Computed values

- Y3CS2 in C2/m: r²SCAN σ_abs/V for a small spherical nanoparticle in water at λ = 400–700 nm 12 μm²/μm³, σ_abs/V for a small spherical nanoparticle in water at λ = 700–1350 nm 23 μm²/μm³
- CsBeInI₄ in P2₁/m: r2SCAN+rVV10 calculated band-gap energy 2.82 eV